Calculated properties

Compound & Symmetry & Case & Method & Remark & Result \\
\hline
ZnCdPt2 & P4/mmm & hole transport & r²SCAN with spin–orbit coupling & The undoped crystal's own electrons and holes change the coefficient by 10 μV/K or more up to 10²¹ per cm³ at 300 K, up to 10²¹ at 600 K and up to 10²¹ at 900 K, and the second set's often at heavier doping and lower temperature too. Those values hang on the overlap, and on giving electrons and holes the same relaxation time & Seebeck coefficient at 600 K and a carrier concentration of 1e+18 cm⁻³ 0 uV/K; Seebeck coefficient at 600 K and a carrier concentration of 1e+19 cm⁻³ 0 uV/K; Seebeck coefficient at 600 K and a carrier concentration of 1e+20 cm⁻³ 0 uV/K; Seebeck coefficient at 600 K and a carrier concentration of 1e+21 cm⁻³ 1 uV/K \\
LaRh3Cu2 & P6/mmm & - & r2SCAN meta-GGA & - & logarithmic volume derivative of the magnetic moment 8.87; bulk modulus 155 GPa \\
ZnNa2B6O11 & C2/c & (100) facet, terminated by half a layer of ZnO over O, from the bulk band edges & r2SCAN meta-GGA & - & CBM depth below vacuum 1.78 eV \\
Ti6Ge2As & P-62m & - & r2SCAN meta-GGA & - & width of the hyperbolic frequency range 0.00 eV; average imaginary part of the interband relative permittivity (800–2500 nm) 41 \\
PdRb2AsP & P21/m & -2.4% biaxial strain in the (001) plane & r2SCAN meta-GGA & doubtful & total (electronic + ionic) dielectric constant 10.6 \\
Ga4Sb4P5As3 & Pmm2 & - & WC & doubtful: it includes the strain energy of another functional's geometry & formation energy from the elements 0.02 eV per atom \\
Bi2OS2 & P4/nmm & - & r²SCAN+rVV10 shifted to the HSE06 gap & - & refractive index extrapolated to infinite wavelength 3.61; electronic part of the relative permittivity (εel) 13.0; n(589 nm) 4.39; double refraction at long wavelengths 0.887; birefringence Δn at 589 nm 1.294; direct absorption onset at α = 1 μm⁻¹ 1.28 eV \\
ReAg2Br6 & R-3 & - & r²SCAN+rVV10 shifted to the HSE06 gap & - & theoretical E_onset − Eg 0.08 eV; direct absorption onset at α = 10 μm⁻¹ 2.59 eV; coefficient of direct absorption for 589 nm light 0.00 per μm; η_max of an ideal 0.5 μm thick solar cell (direct transitions only) 13.7 % \\
Lu2Ge2O7 & P41212 & - & r2SCAN meta-GGA & signs depend on the cell's orientation & r41^el 0.00 pm/V \\
La7Y5Nb4O28 & Pm & - & r²SCAN shifted to the HSE06 gap & - & direct absorption onset at α = 1 μm⁻¹ 4.84 eV; theoretical E_onset − Eg 0.37 eV; direct absorption onset at α = 10 μm⁻¹ 5.11 eV; coefficient of direct absorption for 589 nm light 0.00 per μm; η_max of an ideal 0.5 μm thick solar cell (direct transitions only) 0.0 % \\
amorphous La2Si2O7 & - & substitutional aluminum impurity at the silicon site (AlSi), mean over sites & HSE06 hybrid DFT & this method missed its lab check; a learned potential made the glass; only 2 of 6 sites gave a value & vertical charge transition level above the VBM, charge 0 to -1 3.06 eV; vertical trap depth below the conduction band edge for q = 0 → -1 2.97 eV \\
LaSiC6 & P-1 & (001) facet & r²SCAN+D4 & - & E_surf 0.22 J m-2 \\
delafossite AgInO2 & R-3m & Ag vacancy & r²SCAN with HSE06 band edges & - & acceptor level (0/−1) above Ev 0.10 eV; acceptor level (0/−1) below Ec 1.52 eV \\
Cs2Pt(CN)4Br2 & C2/c & - & r²SCAN shifted to the HSE06 gap & - & direct absorption onset at α = 1 μm⁻¹ 3.75 eV; theoretical E_onset − Eg 0.23 eV; direct absorption onset at α = 10 μm⁻¹ 4.47 eV; coefficient of direct absorption for 589 nm light 0.00 per μm; η_max of an ideal 0.5 μm thick solar cell (direct transitions only) 0.4 % \\
Cs2IrI2Cl4 & I4/mmm & - & r²SCAN+rVV10 & - & net magnetization 0.11 Bohr magnetons per atom \\
Al2NiCr & P4/mmm & - & r2SCAN meta-GGA & - & reflectivity at 450 nm 46 %; reflectivity at 550 nm 51 %; reflectivity at 633 nm 52 %; reflectivity at 650 nm 52 % \\
CoFe3Sc2 & R-3m & - & r2SCAN meta-GGA & - & magnetisation μ0M 0.91 T; spin polarization of the density of states at the Fermi level -19 % \\
HfPdAg & P4/nmm & - & r2SCAN meta-GGA & - & plasma energy ħω_p 4.13 eV; rms band velocity at the Fermi level 6.23 ×10⁵ m/s; product of electrical resistivity ρ and carrier mean free path λ 18.3 ×10⁻¹⁶ Ω m²; plasma frequency along the direction where it is lowest 3.41 eV; largest intraband plasma frequency 4.45 eV; ρλ product along the best axis 15.5 ×10⁻¹⁶ Ω m² \\
CaPd2Ga & P63/mmc & - & r2SCAN meta-GGA & - & cell volume per atom 19.3 Å^3/atom \\
MgCd2Se3 & Imm2 & - & r²SCAN and r²SCAN+rVV10 & signs depend on the cell's orientation & r51^el 2.28 pm/V; r13^el 2.25 pm/V; r42^el -2.28 pm/V; r23^el -2.27 pm/V; r33^el 0.00 pm/V \\
Sc5NS4 & I4/m & - & r2SCAN meta-GGA & - & elastic stiffness constant C11 207 GPa; elastic stiffness constant C12 61.1 GPa; elastic stiffness constant C13 41.2 GPa; elastic stiffness constant C33 256 GPa; elastic stiffness constant C44 57.7 GPa; elastic stiffness constant C66 57.7 GPa \\
Pb3MgTa2O9 & P-3m1 & - & HSE06 hybrid DFT & - & theoretical Eg (direct) 3.74 eV; theoretical SOC-corrected band gap 3.35 eV; theoretical lowest direct energy gap with spin–orbit effects 3.35 eV \\
TlNd & Pm-3m & - & r2SCAN meta-GGA & - & average imaginary part of the interband relative permittivity (800–2500 nm) 40 \\
ZnAg5 & Cm & - & r2SCAN meta-GGA & - & 4d-projected electron count per Ag site in the occupied bands 9.9; occupied Ag 4d band center relative to the Fermi level -4.89 eV; 3d-projected electron count per Zn site in the occupied bands 10; occupied Zn 3d band center relative to the Fermi level -7.67 eV \\
Cu3YSr2O6 & P4/mmm & - & r²SCAN+U & - & cell volume per atom 13.8 Å^3/atom \\
AlHf2 & Cmcm & - & DFT (PBEsol) & - & formation energy from the elements -0.25 eV per atom \\
SnSrF6 & Fm-3m & substitutional aluminum impurity at the tin site (AlSn) & r²SCAN with HSE06 band edges & further charges may be stable & no. of unpaired electrons for defect charge 0 1; no. of unpaired electrons for defect charge -1 0.00 \\
V2Rh3Ir3 & Pm & - & r2SCAN meta-GGA & - & plasma energy ħω_p 4.84 eV; rms band velocity at the Fermi level 5.31 ×10⁵ m/s; product of electrical resistivity ρ and carrier mean free path λ 11.6 ×10⁻¹⁶ Ω m²; plasma frequency along the direction where it is lowest 4.66 eV; largest intraband plasma frequency 5.12 eV; ρλ product along the best axis 9.85 ×10⁻¹⁶ Ω m² \\
AuIr5Cr2 & I4/mmm & - & MACE-MPA-0 (machine-learned potential) & - & Hill shear modulus 168.2 GPa; E_Hill 420.9 GPa; highest zone-center phonon frequency of the computed cell 215.2 1/cm; CrIr3–CrAu3 mixing energy (Pm-3m endmembers as reference) 162.1 meV per atom; VRH Poisson's ratio 0.251; isotropic aggregate VP 5.275 km/s \\
PdAgF4 & C2/m & - & r²SCAN shifted to the HSE06 gap & - & n at 589 nm along the indicatrix axis 10° from the crystallographic c axis 2.60; n(589 nm) at 12° from the a axis 3.69; refractive index at 589 nm in a direction 6° from the b axis 4.68 \\
C20H31N8O11V3Zn2 & P1 & (010) facet, terminated by half a layer of H over N and, on the other side, terminated by C over O, 3 H (out of 4 H) and N & r²SCAN+rVV10 & - & mean tensile surface stress averaged over in-plane directions 0.3 N/m \\
FeAsSe & P21 & - & r2SCAN meta-GGA & - & rate of change of the band gap with pressure 8.8 meV/GPa; theoretical hydrostatic deformation potential of the gap (dE_g/dlnV) -1.18 eV; theoretical derivative of the smallest direct gap with respect to ln V -0.93 eV; bulk modulus 133 GPa \\